Calculated properties

formula; symmetry; theory; result
Ca2MnV2O8·2H2O; P-1; r2SCAN+U; "hull distance 0.0 meV per atom; D_calc 3.22 g/cm^3"
K2HgS2; Pbcm; r2SCAN+rVV10; "hull distance 0.0 meV per atom; E_coh 2.75 eV per atom; D_calc 3.83 g/cm^3; spin-orbit-corrected formation energy per atom -1.014 eV per atom"
RaB2H6; R3m; r2SCAN+rVV10; "hull distance 32 meV per atom; E_coh 3.57 eV per atom; D_calc 4.04 g/cm^3; spin-orbit-corrected formation energy per atom -0.429 eV per atom"
C2H10F10N2Np2; C2/c; r2SCAN+rVV10; "hull distance 31 meV per atom; E_coh 4.58 eV per atom; D_calc 5.00 g/cm^3; spin-orbit-corrected formation energy per atom -1.997 eV per atom"